First-principles data

Within DFT (r2SCAN), LaMgCuSn2 [I-4m2] is found to have a volume of 24.1 Å³ per atom. orthorhombic IrY3O [Cmcm] was studied in DFT (r2SCAN), where its mean interband ε2 from 800 to 2500 nm equals 26. Within r2SCAN with HSE06 band edges, O at the F position (O_F) in trirutile lithium hexafluorogermanate (site 4f at 0.28 0.28 0) is found to have a transition level above valence band (+1/0) of 1.68 eV, a transition level below conduction band (+1/0) of 7.13 eV, a transition level above valence band (0/-1) of 4.66 eV and a transition level below conduction band (0/-1) of 4.15 eV. LuHPo [P-6m2] was studied in DFT (r2SCAN), where its energy above hull equals 39 meV/atom, its cohesive energy equals 3.89 eV/atom, its density equals 10.85 g/cm³ and its formation energy with spin-orbit coupling equals -0.867 eV/atom. Within DFT (r2SCAN), orthorhombic Pa2MgO6 [Pnnm] is found to have an electron mass (along a) of 16 m_e, an electron mass (along c) of 35 m_e and an electron mass (along b) of 40 m_e. orthorhombic ZnCa2O3 [Cmc2_1] was studied in DFT (r2SCAN) (remark: without LO-TO splitting), where its highest zone-center phonon equals 544 cm⁻¹. MgZrAuIn [Pmmm] was studied in DFT (r2SCAN), where its permittivity at 633 nm (ε1) equals 0.45 and its permittivity at 633 nm (ε2) equals 13. N at the O position (N_O) in delafossite copper aluminum dioxide [R-3m] (in the growth that favours it most) was studied in r2SCAN with HSE06 band edges (remark: further charges may be stable), where its formation energy with Fermi level in mid gap equals 3.23 eV. rhombohedral InAu3Pd3 [R-3m] was studied in DFT (r2SCAN) (remark: elastically unstable), where its density equals 13.4 g/cm³. orthorhombic NpZnPb2S5 [Cmc2_1] was studied in DFT (r2SCAN), where its formation energy equals -1.11 eV per atom. Zr at the Mo position (Zr_Mo) in 2H-moly disulfide [P6_3/mmc] was studied in hybrid DFT (HSE06), where its transition level above valence band (0/-1) equals 0.26 eV, its transition level below conduction band (0/-1) equals 1.20 eV, its transition level above valence band (-1/-2) equals 0.79 eV and its transition level below conduction band (-1/-2) equals 0.67 eV. Within DFT (r2SCAN), tetragonal AlPt3Y2Si4 [P-4m2] is found to have a field gradient Vzz (Y) of 4.69 ×10²¹ V/m², a field gradient's asymmetry (Y) of 0.05, a field gradient Vzz (Al) of -1.84 ×10²¹ V/m², a field gradient's asymmetry (Al) of 0.00, a quadrupole coupling size (Al) of 6.51 MHz and a highest NQR line (Al) of 1.95 MHz.